{"formula": "RbMg4YSb4", "sg": "P2/m", "xc": "DFT (PBEsol)", "volume of the unit cell [Å³]": 291.7, "number of atoms in the cell": 10}
{"formula": "rhombohedral HfMo2O8", "sg": "R-3m, rhombohedral", "xc": "r2SCAN+rVV10", "cell volume (hexagonal axes, Z = 3) [Å³]": 645.5}
{"formula": "YAl2N3", "sg": "P-3m1", "xc": "PET-MAD-S 1.6 (machine-learned potential)", "unit-cell volume [Å³]": 61.93, "number of atoms in the cell": 6}
{"formula": "rock-salt InN", "sg": "Fm-3m, cubic", "xc": "DFT (PBE)", "conventional cell volume (Z = 4) [Å³]": 104.3}
{"formula": "In4AlAs4Sb", "sg": "Imm2", "xc": "SevenNet-l3i5 (machine-learned potential)", "unit cell volume [Å³]": 592.4, "number of formula units Z": 2, "volume per atom [Å³]": 29.62}
{"formula": "orthorhombic Ir5Co3Al8", "sg": "Amm2, orthorhombic", "xc": "DFT-LDA", "cell volume [Å³]": 397.3, "number of formula units Z": 2}
{"formula": "monoclinic In2CrZr2Se6", "sg": "C2/m, monoclinic", "xc": "r2SCAN+rVV10", "volume of the conventional unit cell (Z = 2) [Å³]": 569.1}
{"formula": "CoSbSe", "sg": "P21/c", "xc": "r2SCAN+rVV10", "volume of the conventional unit cell (Z = 4) [Å³]": 220.1}
{"formula": "orthorhombic TaMoCN", "sg": "Pmm2, orthorhombic", "xc": "PET-OMat-S (machine-learned potential)", "unit cell volume [Å³]": 42.89, "number of atoms in the cell": 4}
{"formula": "beta-Sn", "xc": "MS0", "unit cell volume (4 atoms) [Å³]": 107.4}
{"formula": "orthorhombic Ag2CdSeI2", "sg": "Cmc2_1, orthorhombic", "xc": "HSE06+D3", "cell volume V [Å³]": 760.3, "number of formula units Z": 4}
{"formula": "V3FeSi4", "sg": "R3", "xc": "DFT (PBEsol)", "conventional cell volume (hexagonal axes) [Å³]": 297.0, "number of atoms in the cell": 24}